DFT results

Cu1 La1 S1 Te1 (P21/c, no. 14); r2SCAN+rVV10; total spin moment per formula unit 0.00 μB
Li2 O4 Pd1 Si1 (P4/nmm, no. 129); r²SCAN; total spin moment per formula unit 0.00 μB
La1 Lu15 O16 Se8 (Cm, no. 8); r2SCANh; total spin moment per formula unit 0.00 μB
V3MoRu2 (P-3m1); r²SCAN; total spin moment per formula unit 0.00 μB